r2SCAN gives a-Ca54B24Si15Zr7 (remark: a learned potential made the glass; this method failed its lab check) a thermal conductivity at 100 K of 1.08 W/m-K, a thermal conductivity at 150 K of 1.49 W/m-K, a thermal conductivity at 200 K of 1.87 W/m-K, a thermal conductivity at 250 K of 2.24 W/m-K, a thermal conductivity at 400 K of 3.31 W/m-K and a thermal conductivity at 500 K of 4.03 W/m-K.
r2SCAN predicts that amorphous Mg70Zn30 (remark: a learned potential made the glass; some cells are partly ordered; this method failed its lab check) has a thermal conductivity at 600 K of 32.6 W/m-K.